tetragonal AgC2ZnZr (I-4m2) by r²SCAN -> volume of the conventional unit cell (Z = 2) 189.1 Å³
cubic AuCa2Sb (Fm-3m) by LDA -> volume of the conventional unit cell 388.6 Å³, number of formula units Z 4
monoclinic BiGa2Sb5Sn2Zn2 (C2) by LDA -> volume of the conventional unit cell (Z = 2) 716.4 Å³
monoclinic GeMg2N4Si (Pc) by optB88-vdW -> volume of the conventional unit cell (16 atoms) 185.3 Å³
rhombohedral Bi (R-3m) by MACE-MPA-0 (machine-learned potential) -> volume of the conventional unit cell (hexagonal axes, 6 atoms) 221.8 Å³
tetragonal Ag4Sc (I4/m) by vdW-DF-C09 -> volume of the conventional unit cell (Z = 2) 172.5 Å³
cubic Li4Ni4Sb4Y3 (P-43m) by r²SCAN -> volume of the conventional unit cell 265.1 Å³, number of atoms in the cell 15, volume per atom 17.67 Å³
SrAg7Zn5 (Imm2) by r²SCAN -> volume of the conventional unit cell (26 atoms) 455.8 Å³, volume per atom 17.53 Å³
monoclinic Ni3RuSb3 (P21) by r²SCAN+rVV10 -> volume of the conventional unit cell (14 atoms) 226.5 Å³, volume per atom 16.18 Å³
cubic KPSr (F-43m) by GGA-PBEsol -> volume of the conventional unit cell 394.8 Å³, number of atoms in the cell 12
cubic AlCuIrTi (F-43m) by r²SCAN -> volume of the conventional unit cell (Z = 4) 222.7 Å³
W3MoS6Te2 (Pm) by PBE+D3(BJ) -> volume of the conventional unit cell 231.3 Å³, number of formula units Z 1
tetragonal AuCu2Se4V (P-42m) by GGA-PBEsol -> volume of the conventional unit cell (Z = 1) 180.1 Å³
monoclinic AsSbSeY3 (C2) by HSE12s -> volume of the conventional unit cell 311.8 Å³, number of atoms in the cell 12
orthorhombic Ag5CuHf6 (Cmm2) by GGA-PBEsol -> volume of the conventional unit cell (Z = 2) 442.6 Å³, volume per atom 18.44 Å³
orthorhombic PtSi (Pnma) by CHGNet 0.3.0 (machine-learned potential) -> volume of the conventional unit cell (Z = 4) 124.4 Å³
rhombohedral CoF6Lu (R-3) by GGA-PBEsol -> volume of the conventional unit cell (hexagonal axes, 24 atoms) 371.0 Å³, volume per atom 15.46 Å³
rhombohedral GeSr2Zn3 (R-3m) by optB88-vdW -> volume of the conventional unit cell (hexagonal axes, 18 atoms) 397.1 Å³, volume per atom 22.06 Å³
orthorhombic Cd6SeTe5 (Pmm2) by r²SCAN+rVV10 -> volume of the conventional unit cell 401.9 Å³, number of formula units Z 1
monoclinic CdMg2Se3 (Cc) by r²SCAN -> volume of the conventional unit cell (Z = 4) 650.1 Å³
rhombohedral BaClKSe (R3m) by vdW-DF-cx -> volume of the conventional unit cell (hexagonal axes, 24 atoms) 823.0 Å³
cubic CoMgMn2 (F-43m) by SOGGA (remark: not the ground state) -> volume of the conventional unit cell 206.8 Å³, number of atoms in the cell 16
Ti2MnCo (Fm-3m) by r²SCAN -> volume of the conventional unit cell (Z = 4) 206.2 Å³
MoSeTe (P63mc) by PET-OMAD-S+D3(BJ) (machine-learned potential) -> volume of the conventional unit cell (6 atoms) 123.6 Å³, volume per atom 20.59 Å³